Computed values

MoWGe4 [Cmmm] / r2SCAN+SOC / conventional cell volume: 180.6 Å³ / number of formula units Z: 2 / volume per atom: 15.05 Å³
GaAlBSb3 [Imm2] / PBEsol+D3(BJ)-ATM / volume of the unit cell: 290.8 Å³ / number of atoms in the cell: 12
Tb5SbTe5 [C2/m] / r2SCAN+rVV10 / unit cell volume: 693.2 Å³ / number of atoms in the cell: 22
Sc2TaNbO8 [P2] / DFT-PBE / unit cell volume (12 atoms): 142.8 Å³